First-principles data

With DFT (LDA), we obtain for AlIrZrMg (F-43m) a directionally averaged long-wavelength refractive index of 4.397 and a Δn (ne − no) of 0.000.
With DFT-PBEsol, we obtain for Ba2GaVO6 (Fm-3m) a directionally averaged long-wavelength refractive index of 2.548 and a Δn (ne − no) of 0.000.